DFT results

Cu2SiSe3 (space group Imm2), at 1 GPa | GGA-PBEsol | volume 20 Å³ per atom
ZnMn3F8 (space group C222) | r2SCAN+U | volume 15 Å³ per atom
orthorhombic Pd₆CuAl₅ (space group Immm) | r²SCAN | absorption of a small sphere in water (400 to 700 nm) 39 μm²/μm³ | absorption of a small sphere in water (700 to 1350 nm) 1.6 μm²/μm³
tetragonal MoMnPt₁₄ (space group P4/mmm) | r²SCAN | volume 15 Å³ per atom
tetragonal LaMg₂GaSi (space group I4mm) | r²SCAN | mean interband ε2 from 800 to 2500 nm 30
tetragonal Zr₄PtSi (space group P4/mcc), neutral interstitial Pt, supercell size: 24 atoms, reference: pure elements | r2SCAN+rVV10+SOC | defect formation energy 1.8 eV
tetragonal Rh₈Cu (space group I4/mmm) | PET-OMat-S (machine-learned potential) | bulk modulus 226 GPa
orthorhombic CsMgNpF₆ (space group Imma) | r2SCAN+U | mean Bader charge (Cs) 0.93 e | mean Bader charge (Mg) 1.79 e | mean Bader charge (Np) 2.36 e | mean Bader charge (F) -0.85 e
trigonal Ba₃CdGe₂O₈ (space group P3̄m1) | r²SCAN | energy of formation -2.4 eV per atom
cubic Hf₃V₃N (space group Fd3̄m) | r²SCAN | magnetisation 0.010 T | spin polarisation at Fermi level -28 %
amorphous Zr74Ta21La5 oxide | r2SCAN+rVV10 (remark: a learned potential made the glass) | density 6.258 g/cm³ | Young's modulus 132.607 GPa | mean coordination of the cations 6.606 | mean bond length 2.134 Å | formation energy -3.532 eV/atom
delafossite PrCuO₂ | r²SCAN (remark: 4f levels left out) | energy above hull 35 meV/atom | density 5.55 g/cm³
Ba2Au2Sb (space group C2/m) | r2SCAN+rVV10 | volume 32 Å³ per atom
rhombohedral Pd₃Zn₄ (space group R3̄) | r²SCAN | net moment 0.0 μB per atom
monoclinic GeSb₄S₇ (space group P2₁/m) | r2SCAN+rVV10 and r2SCAN | strongest infrared line 111 cm-1 | strongest infrared line's intensity 2756 km/mol | total infrared intensity 8601 km/mol | highest polar longitudinal frequency 350 cm-1
orthorhombic Ca₂BiCrO₆ (space group Cmc2₁) | r2SCAN+U | electrons per atom (filled shells, O 2p) 5.0 | band centre from the valence band top (filled shells, O 2p) -3.69 eV
orthorhombic K₂LiAgTe₂ (space group Ibam) | r2SCAN+rVV10 shifted to the HSE06 gap | computed onset above band gap 0.10 eV | onset of direct absorption at 10 per μm 3.33 eV | direct absorption at 589 nm 0.00 per μm | efficiency of an ideal solar cell 0.5 μm thick by direct absorption 12.0 %
CaC₂-II | HSE06+BSE | binding energy of the lowest direct exciton 0.692 eV | refractive index at 589 nm with excitons 2.090 [expt.: CaC2 (tetragonal, I4/mmm): refractive index = 1.75 (at 589 nm, single value)]
pyrochlore Bi₂Ir₂O₇(100)/tetragonal NiSi₃P₄(100) contact | r2SCAN+rVV10 with HSE06 band edges (remark: this method failed a lab check: a barrier's change between two metals on one substrate) | electron barrier 0.57 eV | hole barrier 0.35 eV
tetragonal Pt₅TlSi (space group P4/mmm) | r²SCAN | highest mode slope 3.3 cm-1/GPa | highest mode Gruneisen parameter 1.83 | least Gruneisen parameter of modes from 50 cm-1 1.83 | bulk modulus 206 GPa
orthorhombic Ca₃GaBi₃ (space group Pnma) | r2SCAN+rVV10 | mean Bader basin volume (Ca) 15.7 Å³ | mean Bader basin volume (Ga) 22.0 Å³ | mean Bader basin volume (Bi) 48.7 Å³
trigonal SrSbAsO₆ (space group P312) | SevenNet-l3i5 (machine-learned potential) | elastic constant C44 37.59 GPa | Poisson's ratio (Hill average) 0.286 | longitudinal speed of sound in a polycrystal 5.676 km/s | transverse speed of sound in a polycrystal 3.106 km/s | elastic Debye temperature 427.4 K
tetragonal Ba₂IrPdN (space group P4/mmm) | r2SCAN+rVV10 | field gradient Vzz (Ba) -18.1 ×10²¹ V/m² | field gradient's asymmetry (Ba) 0.48 | quadrupole coupling size (Ba) 103 MHz | highest NQR line (Ba) 53.5 MHz | field gradient Vzz (N) -4.68 ×10²¹ V/m² | field gradient's asymmetry (N) 0.00
trigonal Ba₃MgGe₂O₈ (space group P3̄) | r²SCAN | volume 15 Å³ per atom
KCa2(HPO4)(H2PO4)3·2H2O (space group P1) | r²SCAN | bulk over shear modulus 2.36 | longitudinal sound speed 5.45 km/s | transverse sound speed 2.83 km/s | mean sound speed 3.17 km/s | Debye temperature 430 K | minimum lattice thermal conductivity 1.3 W/(m K)
orthorhombic Hf₅B₆ (space group Cmmm) | r²SCAN | unscreened plasma energy of free electrons 4.27 eV | least unscreened plasma energy over polarisations 2.83 eV | lowest plasmon 21.46 eV | sunlight absorbed by an opaque piece 49 % | daylight through a 10 nm film 34 % | width of hyperbolic range 0.00 eV
monoclinic BiScO₃ (space group C2/m) | HSE | computed band gap 3.3 eV
triclinic Ag₂Cr₂O₇ (space group P1̄) | r²SCAN | electronic permittivity 5.91 | ionic permittivity 4.19 | refractive index 2.43 | birefringence 0.308 | reflectance below the gap 0.174 | electronic polarisability 21.6 Å³ per formula unit
tetragonal SrHfO₃ (space group I4/mcm), O vacancy, site 4a: 0 0 0.25 | HSE (remark: further charges may be stable; The perfect crystal gains by a distortion that a defect or a carrier set off in another calculation, so it is probably unstable at 0 K, and these numbers are for the undistorted form) | transition level above valence band (+2/+1) 3.53 eV | transition level below conduction band (+2/+1) 2.19 eV | transition level above valence band (+1/0) 4.24 eV | transition level below conduction band (+1/0) 1.49 eV
hexagonal HfZrBiAs (space group P6₃mc) | r²SCAN | mean Bader basin volume (Hf) 15.4 Å³ | mean Bader basin volume (Zr) 15.7 Å³ | mean Bader basin volume (Bi) 33.7 Å³ | mean Bader basin volume (As) 26.3 Å³
Mg14ZnAl (space group P4/mmm) | r²SCAN | mean Bader charge (Mg) 0.52 e | mean Bader charge (Zn) -3.20 e | mean Bader charge (Al) -4.12 e
triclinic Ba₂Sr₃Nb₁₀O₃₀ (space group P1) | r2SCAN shifted to the HSE06 gap | onset of direct absorption at 1 per μm 4.43 eV | computed onset above band gap 0.81 eV | onset of direct absorption at 10 per μm 4.71 eV | direct absorption at 589 nm 0.00 per μm | efficiency of an ideal solar cell 0.5 μm thick by direct absorption 0.0 %